{"formula": "HfGa₂", "sg": "P6/mmm", "xc": "PBEsol", "remark": "doubtful: the k-mesh, or the interpolation on it, may be too coarse", "unit-cell volume (Z = 1) [Å³]": 50.29}